| formula | space group | case | measured | theory | result |
|---|---|---|---|---|---|
| Ge1 Se3 | P2<sub>1</sub>/m | (001) plane strained biaxially by +0.8% | Ge1 Se3 (amorphous): optical gap = 2.04 eV (film, evaporated, as-deposited, Tauc plot) | HSE | calculated E<sub>g</sub> 0.30 eV |
| LaSc | P4/mmm | - | - | r²SCAN | ρλ figure of merit along the worst transport axis 14.9 ×10⁻¹⁶ Ω m² |
| SrMg2AuSi | I4mm | - | - | r²SCAN | NN Au–Si separation 2.51 Å; NN Mg–Si separation 2.75 Å; NN Sr–Si separation 3.36 Å |
| As2 P1 Sn4 | I-42m | - | - | r2SCAN+rVV10 | modulus of rigidity 6.1 GPa; Young modulus 17.6 GPa; Poisson's ratio 0.43; calculated density 5.64 g/cm³; K 38.5 GPa; universal anisotropy 2.5 |